DFT-r2SCAN predicts that BaRhZn₂Ga (space group P4/mmm) has a plasma frequency of 2.89 eV, an RMS Fermi velocity of 3.83 ×10⁵ m/s, a ρ0λ product of 26.5 ×10⁻¹⁶ Ω m², a minimum plasma frequency of 2.69 eV, a maximum plasma frequency of 3.26 eV and a ρλ product along the best axis of 22.9 ×10⁻¹⁶ Ω m². G0W0+BSE predicts that TiGeO₄ (space group C2/m) has a binding energy of the first direct exciton of 0.780 eV, a first bright exciton energy EX of 4.887 eV, a strong-absorption edge at α = 10 × 10⁴ cm⁻¹ of 4.726 eV, a reflectivity R(λ = 589 nm) of 14.19 % and a 589 nm refractive index of 2.209. DFT-r2SCAN predicts that YZrAs₂ (space group Fd3̄m) has a density of 6.16 g/cm3, an energy relative to competing phases of 26 meV/atom, a cohesive energy of the solid of 5.44 eV/atom and a DOS at the Fermi level of 0.41 per eV per atom. DFT-r2SCAN predicts that Zr₂RhPd (space group Amm2) has a volume of 18.5 Å³/atom. r²SCAN+rVV10 with HSE06 band edges predicts that the trigonal HfS₂ (0001)/hexagonal ZnS (101̄0) interface has a band offset VBM(film) − VBM(substrate) of -0.72 eV and a band offset CBM(film) − CBM(substrate) of -2.31 eV. DFT-r2SCAN predicts that paraelectric LN has a bulk modulus B0 of 159 GPa. In experiments on LiNbO3 (R3c), the bulk modulus is 112 GPa. DFT-r2SCAN predicts that LaZrAu₂Ga₂ (space group P6̄m2) has a CIELAB lightness of 76, a redness (a*) of -3, a b* value of 2 and a chroma in the CIE L*a*b* colour space of 4. DFT-r2SCAN gives Fe₄Ni₅ (space group I4/m) (10 GPa) a computed band gap of 0.00 eV.